DFT results

Calculations on a-W₅₂Ni₃₇Al₁₁ (at.%) with DFT (r2SCAN) (remark: a learned potential made the glass; some cells are partly ordered; this method failed its lab check) yield a total thermal conductivity κ_tot at T = 300 K of 5.38 W m⁻¹ K⁻¹, a thermal conductivity (electronic, 300 K) of 4.87 W m⁻¹ K⁻¹ and a phononic thermal conductivity kph at 300 K of 0.51 W m⁻¹ K⁻¹.

Calculations on RbH₂PO₃S (No. 8) with hybrid DFT (HSE06) yield a calculated Eg of 5.92 eV.

With DFT (r2SCAN), we obtain for the (100) facet of intermetallic Nb₅Bi (No. 65) (9.2 Å slab) a vacuum work function of 4.36 eV.

Calculations on the (0001) facet of Cu₇Ge (copper germanide) (No. 187) with the study of adsorption in HSE06+D4 (starting from r2SCAN's structures) yield a H* adsorption energy ΔE_ads (hybrid DFT, HSE06+D4) of -0.38 eV, a S* adsorption energy ΔE_ads (hybrid DFT, HSE06+D4) of -1.36 eV and an E_ads(H) − E_ads(S) (HSE06+D4) of 0.98 eV.

With r2SCAN+rVV10, we obtain for SrCuTaS4 (P21/m) a G-modulus of 10.0 GPa, a Young's modulus of 26.3 GPa, a Poisson coefficient of 0.31, a theoretical density of 4.48 g cm⁻³, a bulk modulus under hydrostatic loading of 12.1 GPa and an AU of 13.

With hybrid DFT (HSE06), we obtain for ordered GaSb₀.₇₅As₀.₂₅ (No. 38) (remark: doubtful: it includes the strain energy of another functional's geometry) a ΔH_mix relative to GaAs (P42/mnm) and GaSb (P42/mnm) of 23.32 meV/atom.

Calculations on conduction electrons in Ag₂SiO₃ (No. 19) with HSE06 + SOC yield a highest power factor normalised by the relaxation time at 600 K of 8.0 ×10¹⁰ W/(m K² s) and a highest power factor normalised by the relaxation time at 900 K of 15 ×10¹⁰ W/(m K² s).

With DFT (r2SCAN), we obtain for LaO₂ (lanthanum oxide) (No. 12) a ΘD (elastic) of 397.6 K.

With PET-OMat-S (machine-learned potential), we obtain for HfZr₅In₃N₃ (hafnium zirconium indium nitride) (No. 8) an average volume per atom of 17.6 Å³ per atom.

Calculations on intermetallic MoCo₄Cu (No. 97) with DFT-PBEsol yield a magnetic moment of 0.41 μ_B/atom.

With DFT (r2SCAN), we obtain for La₂Au₅Al₈Si₂ (lanthanum gold aluminum silicide) (No. 65) a plasma energy ħω_p of 4.57 eV, a Fermi-surface rms average of vF of 6.54 ×10⁵ m/s, an electrical resistivity times electron MFP of 16.7 ×10⁻¹⁶ Ω m², a min. plasma freq. of 2.88 eV, a largest principal value of ωp of 5.23 eV and a resistivity × MFP along the best axis of 13.2 ×10⁻¹⁶ Ω m².

Calculations on a missing Al atom (v_{Al}) in ordered Ga₀.₈Al₀.₂Sb (No. 160) with r2SCAN+rVV10 with HSE06 band edges yield an unpaired electron count at charge +1 of 0.00, an unpaired electron count at charge -1 of 0.00, an unpaired electron count at charge -2 of 1 and an unpaired electron count at charge -3 of 0.00.

Calculations on ordered CdGe₀.₅Si₀.₅P₂ (No. 82) (temp. 300 K) with DFT (r2SCAN) yield a lattice thermal conductivity (kL) of 13 W m⁻¹ K⁻¹, an isotopically pure κph of 13 W m⁻¹ K⁻¹, a lattice thermal conductivity at a grain size of 100 nm of 3.5 W m⁻¹ K⁻¹, a lattice thermal diffusivity αL of 7.7 mm²/s, a volumetric specific heat at constant volume of 1.65 MJ/(m³ K) and a Cv-weighted anharmonic phonon linewidth as % of frequency of 0.89.

Calculations on Co₃Cr₄P₆O₂₄ (No. 2) with r2SCAN+U yield an electron effective mass m* of 4.90 m₀.

Calculations on ordered Mg₀.₅Cd₀.₅O (No. 160) with DFT (LDA) (remark: doubtful) yield an εs of 8.3.

Calculations on BeZnSn₂As₄ (beryllium zinc tin arsenide) (No. 121) (temp. 600 K) with DFT (r2SCAN) yield a κph ∥ a of 9.6 W m⁻¹ K⁻¹, a b-axis lattice thermal conductivity of 9.6 W m⁻¹ K⁻¹ and a κ_lat (c axis) of 7.6 W m⁻¹ K⁻¹.

With r2SCAN + SOC, we obtain for p-type carriers in Pb₂NaIO₆ (No. 14) a highest power factor normalised by the relaxation time at 300 K of 17 ×10¹⁰ W/(m K² s), a highest power factor normalised by the relaxation time at 600 K of 25 ×10¹⁰ W/(m K² s) and a highest power factor normalised by the relaxation time at 900 K of 28 ×10¹⁰ W/(m K² s).

With DFT-PBEsol, we obtain for ordered MgNi₂As₀.₅P₁.₅ (No. 38) (applied [100]–[001] shear of +3.6%) a lowest optical phonon frequency at Γ (imaginary shown as negative) of 72.51 cm⁻¹.

Calculations on Rb₃Tl₃CaCl₈ (rubidium thallium calcium chloride) (No. 166) with r2SCAN+rVV10 yield a distance between the nearest calcium and chlorine atoms of 2.75 angstrom, a distance between the nearest thallium and chlorine atoms of 3.18 angstrom and a distance between the nearest rubidium and chlorine atoms of 3.22 angstrom.

With r2SCAN+rVV10, we obtain for Ca₂LaYTe₄ (calcium lanthanum yttrium telluride) (No. 10) a Ca-3d N(EF) per eV per Ca atom of 0.29, a La-5d N(EF) per eV per La atom of 1.13, a La-4f N(EF) per eV per La atom of 0.18, an Y-4d N(EF) per eV per Y atom of 1.23, a Te-5s N(EF) per eV per Te atom of 0.004 and a Te-5p N(EF) per eV per Te atom of 0.068.

Calculations on intermetallic Sr₂AgZn₂ (No. 12) with DFT (r2SCAN) yield a luminous transmittance of a 10 nm thick film of 44 %, a hyperbolic bandwidth of 0.00 eV and a mean interband ε″ (800–2500 nm) of 38.

With DFT (r2SCAN), we obtain for intermetallic AcZnAl₃ (No. 107) an Ac-6d N(EF) per eV per Ac atom of 0.32, an Ac-5f N(EF) per eV per Ac atom of 0.10, a Zn-3d N(EF) per eV per Zn atom of 0.008 and an Al-3p N(EF) per eV per Al atom of 0.17.

With r2SCAN+rVV10, we obtain for Sr₂MnNpSe₅ (strontium manganese neptunium selenide) (No. 36) a calculated minimum direct energy gap of 0.71 eV and a calculated Eg (with SOC) of 0.41 eV.

Calculations on the (100) facet of ordered Sc₂Te₀.₅Se₀.₅ (No. 11) (Sc-terminated, with Sc and Se beneath) with DFT (r2SCAN) yield a surface energy per unit area of 1.04 J/m².